Computed values

When AlZn2Cu (Pmmn, no. 59) is calculated with MACE-MPA-0 (machine-learned potential), the cell volume is 111.2 Å³ and the number of formula units Z is 2.
We ran HSEsol on TiPb3O5 (P21, no. 4) and found that its cell volume is 315.5 Å³ and its number of formula units Z is 2.
When Co (Im-3m) is calculated with GGA-PBEsol, the cell volume (2 atoms) is 21.06 Å³.
We ran r²SCAN on Ta2Co2AlSb (I-42d) and found that its cell volume is 393.6 Å³, its number of formula units Z is 4 and its volume per atom is 16.40 Å³.
We ran r²SCAN on Fe2ReWB2 (Pmn21, no. 31) and found that its cell volume is 124.3 Å³ and its number of atoms in the cell is 12.
We ran RPBE+U on ordered Hf0.5Zr0.5SiO4 (I-4m2, no. 119) and found that its cell volume (24 atoms) is 271.4 Å³.
When RbIn3Sn (I4mm) is calculated with r²SCAN, the cell volume (10 atoms) is 317.5 Å³ and the volume per atom is 31.75 Å³.
We ran r2SCAN+D4 on Mg (Fm-3m, no. 225) and found that its cell volume (4 atoms) is 89.99 Å³.